Computed values

## Rb2KTlCl4 (P2/m)
LDA results
unit cell volume: 245.1 Å³
number of atoms in the cell: 8
volume per atom: 30.63 Å³

## Sr3LaNb3O12 (R3)
r2SCAN+rVV10 results
unit cell volume (hexagonal axes): 751.8 Å³
number of atoms in the cell: 57